When MnMoVW in P4₂/mmc is calculated with MACE-MPA-0 (machine-learned potential), the unit cell volume (8 atoms) is 114.6 Å³.
We ran r²SCAN+rVV10 on Mg₅S₂Se₃ in C2/m and found that its volume of the unit cell is 383.2 Å³ and its number of formula units Z is 2.
We ran DFT (r2SCAN) on Cu2CdSiS4 in I-42m and found that its unit cell volume is 305.4 Å³, its number of atoms in the cell is 16 and its volume per atom is 19.09 Å³.
We ran r²SCAN0 on BBa₃N₃ in P4/mmm and found that its unit-cell volume is 146.4 Å³ and its number of formula units Z is 1.
We ran DFT (r2SCAN) on GaGdZn in P6₃/mmc and found that its unit cell volume is 122.8 Å³ and its number of atoms in the cell is 6.
We ran DFT (r2SCAN) on Ag₂NiSe₆Ti₂ in P3̄1m and found that its volume of the unit cell is 230.4 Å³, its number of atoms in the cell is 11 and its volume per atom is 20.95 Å³.
When O₃PaRb in Pm3̄m is calculated with DFT (r2SCAN), the unit-cell volume (5 atoms) is 84.15 Å³ and the volume per atom is 16.83 Å³.
We ran DFT (r2SCAN) on AgCs₂S₄V in Fddd and found that its unit-cell volume is 2024 Å³ and its number of atoms in the cell is 64.
We ran hybrid DFT (HSE06) on BaCu₂O₄ in Fmmm and found that its unit cell volume (Z = 4) is 441.8 Å³ and its volume per atom is 15.78 Å³.
When AuCaCuSi₂ in I4̄m2 is calculated with MACE-MPA-0 (machine-learned potential), the cell volume (Z = 2) is 178.8 Å³.
We ran DFT (r2SCAN) on GeSi7 in I-42m and found that its unit cell volume is 326.4 Å³, its number of formula units Z is 2 and its volume per atom is 20.40 Å³.
When Al₃MnNi₄ in Im3̄m is calculated with DFT-PBEsol (remark: not the ground state), the unit cell volume is 186.8 Å³ and the number of atoms in the cell is 16.
When AgIn₂NaSe₃Te in P1 is calculated with SevenNet-l3i5 (machine-learned potential), the cell volume V (8 atoms) is 254.6 Å³.
We ran DFT (r2SCAN) on LaY4 in Cmmm and found that its volume of the conventional unit cell (Z = 2) is 341.1 Å³.
We ran PET-OMat-S (machine-learned potential) on C₂CaFeMn in Fdd2 and found that its cell volume V (Z = 8) is 456.5 Å³ and its volume per atom is 11.41 Å³.
We ran r²SCAN+rVV10 on K₂O₃SbTl in R3 and found that its cell volume (hexagonal axes) is 450.7 Å³ and its number of formula units Z is 3.
We ran DFT (LDA) on θ-aluminum(III) oxide in C2/m and found that its volume of the unit cell (20 atoms) is 182.5 Å³.
We ran r²SCAN+D3(BJ) on TiSSe in P-3m1 and found that its volume of the conventional unit cell is 122.1 Å³ and its number of atoms in the cell is 6.
We ran r²SCAN+rVV10 on AgIn16Nb15O48 in P1 and found that its conventional cell volume is 1274 Å³ and its number of formula units Z is 1.
When Cs₂₈HgP₁₄Zn₇ in R3 is calculated with hybrid DFT (HSE06), the unit cell volume (hexagonal axes, 150 atoms) is 6714 Å³.
We ran WC on HfS₄Sn in Imma and found that its unit cell volume is 549.7 Å³ and its number of formula units Z is 4.
We ran hybrid DFT (HSE06) on BaScAlO4 in Imma and found that its unit cell volume (28 atoms) is 380.3 Å³ and its volume per atom is 13.58 Å³.
We ran DFT (r2SCAN) on lanthanum oxide bromide (LaOBr) in P4/nmm and found that its unit-cell volume (Z = 2) is 131.2 Å³ and its volume per atom is 21.87 Å³.
When CrN₂₄Si₁₇ in Pm is calculated with DFT (r2SCAN), the unit cell volume (42 atoms) is 441.4 Å³ and the volume per atom is 10.51 Å³.